DFT results

Crystal, Space group, Method, Calculated bandgap energy [eV], experiment
pyrite-type PdF2, -, BEEF-vdW, 0.0, -
LiSrLaO3, Pnma, DFT-HSE06, 4.8, -
ilmenite NaSbO3, R-3, DFT-HSE06, 4.7, band gap = 3.6 eV (ilmenite)
Mg5Rh6Sb, Immm, DFT-r2SCAN, 0.0, -
Cs2Pt3Se4, Fmmm, GW (G0W0@r2SCAN), 2.3, -
Na2CdTe2, P3m1, DFT-HSE06, 1.4, -
RbBiZn2Br8, R-3, DFT-HSE06, 3.6, -
NH4Br phase IV, -, rev-vdW-DF2, 4.1, -